{"compound": "CoP2O6", "space_group": "C2", "method": "PBEsol+U+V", "d-orbital contribution to the valence band maximum from PBEsol+U+V [%]": 7, "average linear-response Hubbard U [eV]": 8.52, "average metal–ligand intersite Hubbard V from linear response [eV]": 1.59}
{"compound": "CaFe2Cl6", "space_group": "P-31m", "method": "PBEsol+U+V", "d-orbital contribution to the valence band maximum from PBEsol+U+V [%]": 15, "average linear-response Hubbard U [eV]": 5.83, "average metal–ligand intersite Hubbard V from linear response [eV]": 0.10}
{"compound": "thortveitite-type Mn2P2O7", "method": "PBEsol+U+V", "d-orbital contribution to the valence band maximum from PBEsol+U+V [%]": 24, "average linear-response Hubbard U [eV]": 6.65, "average metal–ligand intersite Hubbard V from linear response [eV]": 1.01}